Simulation summary

According to HSE, a neutral missing Pd atom (next to 2 Cu, 7 Pd and 3 Sn) in intermetallic Pd4CuSn [C2/m] (36 atoms per supercell) has a DOS within ~0.4 eV of E_F of 0.302 states/eV per atom. At the GGA-PBEsol level, strontium nickel germanide (SrNiGe3) [Fmm2] shows a DOS within ~0.4 eV of E_F of 0.330 states/eV per atom and a largest normal-mode wavenumber at the simulation cell's Brillouin-zone center of 250.6 cm-1. At the HSE12 level, intermetallic FeGa5 [I4/mcm] shows a DOS within ~0.4 eV of E_F of 0.315 states/eV per atom, a spin polarization near the Fermi level of -29.09 % and a maximum local spin moment of 2.917 μB. According to AM05, intermetallic CoPt2 [Immm] (90-degree spiral spin configuration) has a DOS within ~0.4 eV of E_F of 1.431 states/eV per atom and a maximum local spin moment of 1.909 μB. According to r²SCAN, Ni4Si [Cmmm] has a DOS within ~0.4 eV of E_F of 0.998 states/eV per atom. At the HSEsol level, magnesium phosphide (Mg7P3) [P6_3mc] shows a DOS within ~0.4 eV of E_F of 0.277 states/eV per atom. According to GGA-PBEsol, a neutral missing Y atom (site 1 of 2) in As1 Si5 Y8 [I-4] (28 atoms per supercell) has a DOS within ~0.4 eV of E_F of 0.454 states/eV per atom. According to HSE, Ca5Sb3 [P63/mcm] has a DOS within ~0.4 eV of E_F of 0.215 states/eV per atom.